1. V2InN (R-3m, no. 166): HSE06 volume of the conventional unit cell (hexagonal axes, 12 atoms) 155.5 Å³
2. GeCu (P6_3/mmc, no. 194): PBEsol cell volume V 60.13 Å³, number of atoms in the cell 4
3. C (Fd-3m): PET-MAD-S 1.6 (machine-learned potential) cell volume V 44.98 Å³, number of atoms in the cell 8, volume per atom 5.622 Å³
4. Co2NiPt9 (P4/mmm, no. 123): r²SCAN unit cell volume 172.9 Å³, number of atoms in the cell 12
5. ScCd2BiO6 (R3, no. 146): PBEsol volume of the conventional unit cell (hexagonal axes) 386.4 Å³, number of formula units Z 3, volume per atom 12.88 Å³
6. LaCoRuB2 (I-4m2, no. 119): r²SCAN volume of the unit cell 145.9 Å³, number of atoms in the cell 10
7. Cu4In2Sn (R-3m): PBEsol volume of the unit cell (hexagonal axes) 354.5 Å³, number of formula units Z 3
8. Ni5Cu7 (P3m1): PET-OMat-S (machine-learned potential) cell volume (12 atoms) 135.7 Å³, volume per atom 11.31 Å³
9. Co6NiRuSi16 (Fm-3m, no. 225): MACE-MPA-0 (machine-learned potential) conventional cell volume (96 atoms) 1272 Å³, volume per atom 13.25 Å³
10. MgCdSe2 (I-42d): MACE-MPA-0 (machine-learned potential) volume of the conventional unit cell 457.3 Å³, number of formula units Z 4, volume per atom 28.58 Å³
11. Lu3GeSe2 (Immm, no. 71): r2SCAN+rVV10 unit cell volume 271.8 Å³, number of atoms in the cell 12, volume per atom 22.65 Å³
12. Ni2In3 (P-3m1, no. 164): PBEsol unit cell volume (5 atoms) 86.37 Å³
13. TiO2 (Pbcn): r2SCANh cell volume V (24 atoms) 244.8 Å³
14. SrPtP6 (C2/m): SOGGA volume of the unit cell 325.4 Å³, number of atoms in the cell 16, volume per atom 20.34 Å³
15. NbW (P2_1/m, no. 11): PET-MAD-S 1.6 (machine-learned potential) unit cell volume (4 atoms) 67.89 Å³, volume per atom 16.97 Å³
16. Sr5As3H (P6_3/mcm, no. 193): PET-OMAD-S (machine-learned potential) conventional cell volume 477.1 Å³, number of formula units Z 2
17. LaRhSe (F-43m, no. 216): r2SCAN+rVV10 conventional cell volume (Z = 4) 273.0 Å³
18. ordered Si0.5Ge0.5 (Pmma, no. 51): PET-OMat-S (machine-learned potential) volume of the conventional unit cell (4 atoms) 87.78 Å³, volume per atom 21.94 Å³
19. HfTaNi (Amm2): PBE conventional cell volume 408.2 Å³, number of formula units Z 8
20. quartz-type BeF2 (P3_121, no. 152): PBE unit cell volume (9 atoms) 107.7 Å³, volume per atom 11.96 Å³
21. Fe2P-type Pt2Ge (P-62m): r²SCAN unit cell volume (Z = 3) 139.3 Å³, volume per atom 15.48 Å³
22. Rb7V2Cl4F7 (I4/mmm, no. 139): r2SCAN+U unit cell volume 936.4 Å³, number of atoms in the cell 40, volume per atom 23.41 Å³
23. Ta2Zn (Fmmm, no. 69): PBEsol unit-cell volume (12 atoms) 197.9 Å³
24. Ac3ThBi4 (Cmmm, no. 65): r²SCAN volume of the unit cell 623.8 Å³, number of formula units Z 2